Calculated properties

At the SG4 level, CsNaPH (No. 156) (at 3 GPa) shows a min. optical phonon freq. at Γ (imag. as negative) of 115.7 cm⁻¹, a mean electronic dielectric constant ε∞ of 5.267, a static refractive index n(0) averaged over directions of 2.295 and a ne − no of -0.024.
According to SevenNet-0 (machine-learned potential), LiNaHgF6 (No. 149) (remark: doubtful: it relaxed to a cell whose proportions differ from the given one's by over 8%) has a min. optical phonon freq. at Γ (imag. as negative) of 38.21 cm⁻¹.
According to r2SCAN, ReIr5 (No. 65) (+3% biaxial strain in the (001) plane, other dimensions held) has a min. optical phonon freq. at Γ (imag. as negative) of 49.94 cm⁻¹.
According to HSE06, TiN (P-6m2) has a min. optical phonon freq. at Γ (imag. as negative) of 474.3 cm⁻¹.
At the LDA level, Sn5S2Te3 (C2/m) (on the lattice of Ge5S2Te3) shows a min. optical phonon freq. at Γ (imag. as negative) of 55.83 cm⁻¹.
According to BEEF-vdW, 3R-TaSe2 (R3m) (at 6 GPa) has a min. optical phonon freq. at Γ (imag. as negative) of 142.8 cm⁻¹.
According to r2SCAN, ordered AlP0.8Sb0.2 (No. 82) (-1.5% biaxial strain in the (001) plane) has a min. optical phonon freq. at Γ (imag. as negative) of 123.4 cm⁻¹, a lattice thermal conductivity (κxx + κyy + κzz)/3 at 300 K of 32.38 W/(m K), a κL (⊥ c, 300 K) of 32.50 W/(m K), a c-axis κ_lat at 300 K of 32.13 W/(m K) and an isotopically pure lattice thermal conductivity κ_pure at 300 K, averaged over x, y and z of 32.70 W/(m K).
According to MACE-MPA-0 (machine-learned potential), TiPt6Pd (No. 123) (+1% biaxial strain in the (001) plane) has a min. optical phonon freq. at Γ (imag. as negative) of 79.20 cm⁻¹.
At the PET-OMat-S (machine-learned potential) level, Pt5Ni4Ag (No. 123) shows a min. optical phonon freq. at Γ (imag. as negative) of 36.80 cm⁻¹.
At the HSE06 level, In2MnCdF6 (No. 225) (on the lattice of In2MnZnF6) shows a min. optical phonon freq. at Γ (imag. as negative) of -86.67 cm⁻¹.
At the r2SCAN+rVV10 level, VSn3S5Se3 (No. 6) shows a min. optical phonon freq. at Γ (imag. as negative) of -140.6 cm⁻¹.
According to r2SCAN, SnSi5 (No. 119) (at 3 GPa) has a min. optical phonon freq. at Γ (imag. as negative) of 88.40 cm⁻¹, a lattice thermal conductivity (κxx + κyy + κzz)/3 at 300 K of 50.45 W/(m K), a κL (⊥ c, 300 K) of 58.58 W/(m K) and an isotopically pure lattice thermal conductivity κ_pure at 300 K, averaged over x, y and z of 55.25 W/(m K).